Simulation summary

Rb₂PuB₂O₆ (#166) by r2SCAN+U => energy above the hull (EAH) 26 meV per atom, density 5.36 g cm⁻³